Computed values

We ran r²SCAN on Ba5Cd4Zn6O15 in Immm and found that its total magnetic moment is 0.00 μB/formula unit. We ran DSH on PbMn2F6 in P-31m (remark: other calculations of this phase find no net moment) and found that its net moment is 10.00 μB/formula unit. We ran PBE on CdRe3N6 in R3 and found that its magnetic moment is 0.00 μB/formula unit. When Cs2AcPu2O7 in I4/mmm is calculated with r²SCAN+U, the net magnetic moment is 7.00 μB/formula unit. When Gd2Pd7P4 in Pmn21 is calculated with PBE+U (remark: another spin order may be lower), the magnetic moment is 14.27 μB/formula unit. We ran r²SCAN on Ti2Cr4Si3C3 in C2/c and found that its magnetic moment is 0.00 μB per formula unit. When Sn2O3 (tin sesquioxide) in R-3 is calculated with HSE06, the net magnetic moment is 0.00 μB per formula unit. We ran r²SCAN on Pd2HfGa in Fm-3m and found that its total spin moment is 0.00 μB per formula unit. When CoSn(BO3)2 in R-3 is calculated with r²SCAN+U (remark: the magnetic order is undecided), the magnetic moment per formula unit is 3.0 μB. When LaGaOS2 in Pbcm is calculated with r²SCAN, the total spin moment is 0.00 μB per formula unit. When SrGaPuO5 in C2/c is calculated with r²SCAN, the total spin moment is 3.00 μB/formula unit. We ran PBEsol on Hf2FeIn in P4/mmm and found that its magnetic moment is 0.68 μB/formula unit. We ran r²SCAN+D4 on CuGa6Sb7Te8Cl24 in P-1 and found that its total magnetic moment per formula unit is 0.00 μB. When MgMnV5O12 in P1 is calculated with r²SCAN+U, the total spin moment is 10.00 μB/formula unit. When LiHfPtAl in F-43m is calculated with PBE, the magnetic moment is 0.00 μB/formula unit. We ran HSE06 on CaCuAs in P63/mmc and found that its total spin moment is 0.00 μB per formula unit. We ran PBE on Cs2PdP2 in Cmcm and found that its total magnetic moment is 0.00 μB/formula unit. We ran PBEsol+SOC on Dy2CuGa in P4/mmm (remark: not the ground state) and found that its magnetic moment per formula unit is 9.24 μB. When CuIn3P2S2 in P-4m2 is calculated with r²SCAN+rVV10, the total spin moment is 0.00 μB/formula unit. When La2MgIn in Pm-3m is calculated with r²SCAN, the total magnetization is 0.00 μB per formula unit. When TiVO4 in Pmn21 is calculated with LDA, the total magnetization is 1.00 μB per formula unit. When SrC2 (strontium carbide) in C2/m is calculated with r²SCAN, the magnetic moment is 0.00 μB per formula unit. We ran HSE06 on Co3Al2GeO8 in Imm2 (remark: another spin order may be lower) and found that its magnetic moment is 3.00 μB/formula unit. We ran r²SCAN on Tm4SeS5 in P1 (remark: 4f moments left out) and found that its net magnetic moment is 0.00 μB per formula unit. We ran r²SCAN on CrFe3As4 in Pm and found that its total magnetic moment is 0.00 μB/formula unit. When LaYO3 (lanthanum yttrium oxide) in P3m1 is calculated with r²SCAN, the total magnetic moment per formula unit is 0.00 μB. We ran r²SCAN+rVV10 on Cs2TlAsI6 in Fm-3m and found that its magnetic moment is 0.00 μB per formula unit. We ran r²SCAN on CaAl3SiN5 in P21 and found that its magnetic moment per formula unit is 0.00 μB. We ran r²SCAN+rVV10 on Zn3Ge2Te5 in P3m1 and found that its total magnetic moment is 0.00 μB per formula unit. We ran PBEsol on NiCo3B2 in Fmm2 (remark: other calculations of this phase find no net moment) and found that its magnetic moment per formula unit is 2.18 μB. When ZrTiSi in P4/nmm is calculated with r²SCAN (remark: the magnetic order is undecided), the total spin moment is 0.00 μB per formula unit. When Th5Ag2Sb in I4/mcm is calculated with r²SCAN+rVV10, the total magnetization is 0.00 μB per formula unit.